Calculated properties

Calculations on L12 CrNi3 (Pm-3m) with AM05 yield a net moment per formula unit of 2.15 μB. With r2SCAN+U, we obtain for Gd2Cu(SO4)2(TeO3)2 (P-1) a total spin moment of 15.00 μB per formula unit.